DFT results

[r²SCAN+rVV10 with HSE06 band edges] Pnma LaRhO3(100)/Pnma Sb2S3(100) heterojunction: hole barrier from the film into the substrate = -0.60 eV, electron barrier from the substrate into the film = -0.24 eV
[r²SCAN+rVV10 with HSE06 band edges] Pbcn CaNb2O6(010)/P2/c Lu2WO6(101) heterojunction: hole barrier from the film into the substrate = 0.205 eV, electron barrier from the substrate into the film = 0.748 eV
[r²SCAN+rVV10 with HSE06 band edges] P3221 SiO2(01-11)/Fm-3m PbS(110) heterojunction: hole barrier from the film into the substrate = -3.57 eV
[r²SCAN+rVV10 with HSE06 band edges] Fdd2 Ba3P4(100)/P63/mmc MoSe2(0001) heterojunction: hole barrier from the film into the substrate = -0.0309 eV, electron barrier from the substrate into the film = -0.362 eV
[r²SCAN+rVV10 with HSE06 band edges] P63/mmc WS2(0001) on F-43m InP(111)B: hole barrier from the film into the substrate = -0.65 eV, electron barrier from the substrate into the film = -0.53 eV
[r²SCAN+rVV10 with HSE06 band edges] Pa-3 PtP2(100)/I41/amd BaCu2O2(001) heterojunction: hole barrier from the film into the substrate = -0.0624 eV, electron barrier from the substrate into the film = -0.889 eV
[r²SCAN+rVV10 with HSE06 band edges] P-6m2 InSe(0001) on P-3m1 SnSe2(0001): hole barrier from the film into the substrate = 0.87 eV, electron barrier from the substrate into the film = 0.70 eV
[HSE06] F-43m InAs(110)/F-43m ZnTe(110) heterojunction: hole barrier from the film into the substrate = 0.11 eV
[r²SCAN+rVV10 with HSE06 band edges] Pnnm FeAs2(101)/Pbam PbZrO3(001) heterojunction: hole barrier from the film into the substrate = 1.82 eV, electron barrier from the substrate into the film = -0.39 eV
[r²SCAN+rVV10 with HSE06 band edges] Pmn21 Cu2ZnSiS4(010)/P63mc ZnS(10-10) [4H polytype] heterojunction: hole barrier from the film into the substrate = 0.67 eV, electron barrier from the substrate into the film = -0.07 eV
[r²SCAN+rVV10 with HSE06 band edges] Cmcm Ta3N5(110)/P63mc ZnO(11-20) heterojunction: hole barrier from the film into the substrate = 1.18 eV, electron barrier from the substrate into the film = 0.889 eV
[r²SCAN+rVV10 with HSE06 band edges] P63mc ZnS(10-10) [4H polytype] on P-421m BaSe3(100): hole barrier from the film into the substrate = -0.75 eV, electron barrier from the substrate into the film = 0.83 eV
[r²SCAN+rVV10 with HSE06 band edges] Pm-3m SrTiO3(110) on I4/mmm CaO2(001): hole barrier from the film into the substrate = 0.03 eV, electron barrier from the substrate into the film = -1.74 eV
[r²SCAN+rVV10 with HSE06 band edges] P63mc InN(10-10) on Cmcm Ta3N5(110): hole barrier from the film into the substrate = -0.07 eV, electron barrier from the substrate into the film = -1.62 eV
[r²SCAN+rVV10 with HSE06 band edges] P4/nmm SrHCl(001)/Pnma LaAsTe(001) heterojunction: hole barrier from the film into the substrate = -2.79 eV, electron barrier from the substrate into the film = 1.80 eV
[r²SCAN+rVV10 with HSE06 band edges] C2/m AlNbO4(110)/F-43m LuNiSb(110) heterojunction: hole barrier from the film into the substrate = -4.30 eV, electron barrier from the substrate into the film = 0.47 eV
[r²SCAN+rVV10] F-43m AlAs(110)/I-42d ZnSnP2(110) heterojunction (remark: not checked against measurements): hole barrier from the film into the substrate = -0.22 eV, electron barrier from the substrate into the film = 0.16 eV
[r²SCAN+rVV10 with HSE06 band edges] P-3m1 AgScSe2(10-12)/Pnma Sr2Ge(010) heterojunction: hole barrier from the film into the substrate = -0.78 eV, electron barrier from the substrate into the film = -0.21 eV
[r²SCAN+rVV10 with HSE06 band edges] Cmce BaSiN2(010)/I-42d CuGaSe2(110) heterojunction: hole barrier from the film into the substrate = 0.719 eV, electron barrier from the substrate into the film = 3.49 eV
[r²SCAN+rVV10 with HSE06 band edges] Pnma YCrO3(110) on Pnma BaCO3(100): hole barrier from the film into the substrate = 1.99 eV, electron barrier from the substrate into the film = 0.155 eV
[HSE06] P-4m2 AlGaAs2(001) [zincblende (100)]/I-42d CdSnP2(100) heterojunction, lattice match 4 (remark: not checked against measurements): hole barrier from the film into the substrate = 0.11 eV, electron barrier from the substrate into the film = 0.67 eV
[r²SCAN+rVV10 with HSE06 band edges] Pnnm CaBr2(100)/P4/nmm Ba2OTe(001) heterojunction: hole barrier from the film into the substrate = -4.04 eV, electron barrier from the substrate into the film = -0.57 eV
[r²SCAN+rVV10 with HSE06 band edges] I-42d ZnSnSb2(100)/I-42d CuInTe2(001) heterojunction, lattice match 2 (remark: not checked against measurements): hole barrier from the film into the substrate = 0.20 eV, electron barrier from the substrate into the film = -0.27 eV
[r²SCAN+rVV10 with HSE06 band edges] P63/mmc Al5C3N(0001) on P4mm PbTiO3(100): hole barrier from the film into the substrate = 1.28 eV, electron barrier from the substrate into the film = 0.725 eV
[r²SCAN+rVV10 with HSE06 band edges] P63/mmc Li3P(10-11)/P63mc ZnO(10-10) heterojunction: hole barrier from the film into the substrate = 2.08 eV, electron barrier from the substrate into the film = 0.842 eV
[r²SCAN+rVV10 with HSE06 band edges] C2/m Ga2O3(100)/Fm-3m MgO(100) heterojunction (remark: this method missed its lab check): hole barrier from the film into the substrate = -0.53 eV, electron barrier from the substrate into the film = -3.05 eV
[r²SCAN+rVV10 with HSE06 band edges] P-43m Cu3NbSe4(110) on Fd-3m Mg2GeO4(110): hole barrier from the film into the substrate = 2.65 eV, electron barrier from the substrate into the film = -0.45 eV
[r²SCAN+rVV10 with HSE06 band edges] Pnnm CaCl2(100)/I4/mmm Ca4As2O(001) heterojunction: hole barrier from the film into the substrate = -4.21 eV, electron barrier from the substrate into the film = 0.97 eV
[r²SCAN+rVV10 with HSE06 band edges] F-43m BeTe(110)/Pnma LaInO3(110) heterojunction, lattice match 2: hole barrier from the film into the substrate = 2.39 eV, electron barrier from the substrate into the film = 0.425 eV
[r²SCAN+rVV10 with HSE06 band edges] R3m RbIO3(11-20) on P63/mmc WSe2(0001): hole barrier from the film into the substrate = -1.28 eV, electron barrier from the substrate into the film = 0.896 eV
[r²SCAN+rVV10 with HSE06 band edges] Fm-3m CaF2(110)/Pnma CaSnO3(100) heterojunction: hole barrier from the film into the substrate = -2.08 eV, electron barrier from the substrate into the film = 3.20 eV
[r²SCAN+rVV10 with HSE06 band edges] I4/mmm Sr3Ti2O7(001)/P63mc MgTe(11-20) heterojunction: hole barrier from the film into the substrate = -1.79 eV, electron barrier from the substrate into the film = -1.45 eV